Computed values

Task: estimate the GGA-PBE result for Ni2LaSi2 (space group I4/mmm).
Answer: cell volume V (Z = 2) 165.6 Å³

Task: estimate the PET-MAD-S 1.6+D3(BJ) (machine-learned potential) result for Cu2MgGeSeTe3 (space group Cm).
Answer: cell volume 422.1 Å³ and number of atoms in the cell 16

Q: What does PET-MAD-S 1.6 (machine-learned potential) give for LaAu3SiAl (space group P2/m)?
A: The unit cell volume (Z = 1) is 117.6 Å³.

Q: What does GGA-PBEsol give for VNbZr2O8F2 (space group Cm)?
A: The volume of the unit cell (Z = 2) is 393.0 Å³ and the volume per atom is 14.04 Å³.

Q: What does r²SCAN give for ordered Mg0.4Cd0.6Se (space group Cmc2_1)?
A: The unit-cell volume (40 atoms) is 1112 Å³.

Q: What does GGA-PBEsol give for SiSe2 (space group Pa-3)?
A: The cell volume V is 229.1 Å³ and the number of formula units Z is 4.

Task: estimate the r2SCAN+rVV10 result for hexagonal diamond Sn (space group P6_3/mmc).
Answer: unit cell volume 139.4 Å³ and number of atoms in the cell 4

Task: estimate the r2SCAN+SOC result for Bi3Sb2Se (space group Immm).
Answer: conventional cell volume (Z = 2) 377.0 Å³ and volume per atom 31.42 Å³

Task: estimate the GGA-PBEsol result for Al4Ga3ScN8 (space group Cm).
Answer: cell volume 360.0 Å³ and number of formula units Z 2

Q: What does r2SCAN+rVV10 give for Cs5SiAs3 (space group Pnma)?
A: The unit-cell volume (Z = 4) is 1362 Å³.

Task: estimate the r²SCAN result for Co4Tm3Ge13 (space group Pm-3n).
Answer: unit cell volume 652.0 Å³ and number of formula units Z 2

Task: estimate the SevenNet-l3i5 (machine-learned potential) result for Zn2SrCs2S4 (space group C2/m).
Answer: unit cell volume 529.5 Å³ and number of atoms in the cell 18

Q: What does r²SCAN give for Ga4ZnCo (space group Ibam)?
A: The cell volume is 398.4 Å³ and the number of formula units Z is 4.

Task: estimate the SevenNet-0 (machine-learned potential) result for Si2GeO6 (space group C2).
Answer: volume of the conventional unit cell (Z = 2) 246.6 Å³

Task: estimate the r²SCAN result for NbAu4 (space group Fmmm).
Answer: cell volume 350.3 Å³ and number of atoms in the cell 20

Q: What does r2SCAN+rVV10 give for WAsO4 (space group P2_1)?
A: The volume of the unit cell is 685.9 Å³ and the number of atoms in the cell is 48.

Task: estimate the GGA-PBE result for Be2CsBO3F2 (space group R32).
Answer: conventional cell volume (hexagonal axes, Z = 3) 382.6 Å³

Task: estimate the r²SCAN result for V3Cr3Pd2 (space group R32) (remark: doubtful).
Answer: volume of the unit cell (hexagonal axes) 334.6 Å³ and number of atoms in the cell 24

Q: What does GGA-PBEsol give for GaYO3 (space group Imma)?
A: The unit cell volume (20 atoms) is 220.2 Å³.

Q: What does r²SCAN give for Hf2Zn2SO5 (space group P1)?
A: The volume of the unit cell is 129.0 Å³ and the number of formula units Z is 1.

Task: estimate the GGA-PBE result for BaLiSb (space group P6_3/mmc).
Answer: cell volume (Z = 2) 192.7 Å³

Task: estimate the rMS-RPBEl result for In2Zn12ZrHf (space group I4/mmm).
Answer: unit cell volume 537.3 Å³, number of formula units Z 2 and volume per atom 16.79 Å³

Q: What does r²SCAN give for CuAu-ordered InCuS2?
A: The volume of the unit cell is 84.86 Å³, the number of formula units Z is 1 and the volume per atom is 21.22 Å³.

Q: What does rev-vdW-DF2 give for Hf3S4Te2 (space group P3m1)?
A: The cell volume is 220.3 Å³, the number of formula units Z is 1 and the volume per atom is 24.48 Å³.